DFT results

| Compound | Space group | Functional | Zero-point renormalization of the band gap at fixed lattice parameters (r2SCAN phonons) [meV] | Band gap renormalization at room temperature (fixed lattice, r2SCAN phonons) [meV] |
|---|---|---|---|---|
| Ba3PO2N2H | C2/c | r2SCAN's harmonic phonons | -401 | -567 |